Calculated properties

Compound; Space group; Case; Functional; Resistivity ρ at 300 K [μΩ·cm]
NbZrSi; Pnma; -; DFT (r2SCAN); 38.0
TiNb2Mo5; I4/mmm; -; DFT (PBEsol); 5.8
VTiC2; R-3m; -; DFT (PBEsol); 22.3
SnPtLu; P-62m; -; DFT (r2SCAN); 30.0
Pt5AuIn2; I4/mmm; -; DFT (r2SCAN); 20.2
o-MAX AlMo2TiC2; -; -; DFT (r2SCAN); 54.0
Hf2GeN; P63/mmc; -; DFT (r2SCAN); 19.1
SnPtBa; P213; -; DFT (r2SCAN); 40.0
Pt2PdSr2; Immm; -; PBEsol + spin-orbit coupling; 21.0
SrPdCuGe2; I-4m2; -; DFT (r2SCAN); 23.0
VZrC; C2/m; -; DFT (PBEsol); 39.0
Mo3Ta5; Im-3m; -; DFT (r2SCAN); 12.7
CuNi6Ta; P-6m2; -; DFT (r2SCAN); 26.0
Mo3W2Ta4; P-3m1; -; DFT (PBEsol); 5.2
Ru2SmB2; Fddd; -; DFT (r2SCAN); 54.0
C15 Pt2Ca; -; -; DFT (r2SCAN); 25.0
Ga2AuPtLa; P4/nmm; -; PBEsol + spin-orbit coupling; 52.0
AgLaSrGe; F-43m; -; DFT (PBEsol); 22.1
ZrP2; Pnma; -; DFT (r2SCAN); 40.0
In2Ir3Ti2; R-3m; -; DFT (r2SCAN); 19.0
MgMoPd6; P4/mmm; -; DFT (PBEsol); 37.6
AlGaNAs; P3m1; pressurized to 3 GPa; DFT (PBEsol); 38.5
HfZrTa2N4; Pmm2; -; DFT (r2SCAN); 27.9
Pd6ScSb; P4/mmm; -; DFT (r2SCAN); 35.0